Cr on Ge's site in Ca3Ge7Si5O27 in P1 was studied in the study of a defect (r2SCAN, against HSE06's band edges), where its energy of formation of the defect with the Fermi energy at the gap centre, in the growth limit that favours it equals 0.45 eV.

A Niᵢ center in X2-scandium oxyorthosilicate was studied in the study of a defect (r2SCAN, against HSE06's band edges), where its energy of formation of the defect with the Fermi energy at the gap centre, in the growth limit that favours it equals 2.19 eV and its interstitial formation energy at mid-gap (elemental reference) equals 2.19 eV.